DFT results

Fe2AlB2 in P4/mbm; r2SCAN meta-GGA; L* (CIELAB colour): 74; CIE a*: 4; CIE b*: 2
Mg2Pd2Si3 in C2/m; r2SCAN meta-GGA; L* (CIELAB colour): 79; CIE a*: -2; CIE b*: -1; CIELAB chroma C*: 2
AlRhY4 in F-43m, #216; r2SCAN meta-GGA; L* (CIELAB colour): 77; CIE a*: -3; CIE b*: -3; CIELAB chroma C*: 4
Cu4Au2Al in I4/mmm; r2SCAN meta-GGA; L* (CIELAB colour): 82; CIE a*: 4; CIE b*: 9; CIELAB chroma C*: 10